Calculated properties

an optimally tuned hybrid (PBE-based) predicts that LaO6SbSi [#149] has a tuned share of exact exchange at short range of 29.1 % and a spread of the Wannier function that it's tuned on of 0.98 Å². HSE06 hybrid DFT gives AgAlP4Sn2 [#82] a calculated least direct gap of 1.25 eV. MACE-MPA-0 (machine-learned potential) gives BPSe4 [#82] a shear modulus (Hill average) of 13.21 GPa, a Young's modulus (Hill average) of 34.12 GPa, an elastic constant C11 of 42.71 GPa, an elastic constant C12 of 11.99 GPa, an elastic constant C13 of 23.73 GPa and an elastic constant C33 of 44.52 GPa. r2SCAN meta-GGA gives AlAuGa [#216] a formation energy of -0.35 eV per atom. r2SCAN meta-GGA gives AsBaCdH [#156] a volume of 23.2 Å³ per atom. r2SCAN meta-GGA gives C2In2Nb3Sc [#156] a density of 7.36 g/cm³, an energy above competing phases of 10 meV/atom, a cohesive energy of 6.01 eV/atom and a states at Fermi level of 0.24 per eV per atom. r2SCAN+rVV10 gives C2FK3Pd [#123] a magnetic moment of 0.00 μB per atom. r2SCAN, from the optical spectrum gives HfO35Ta15 [#38] (wavelength: 633, thickness: 10) a plasma energy of the free electrons of 3.67 eV.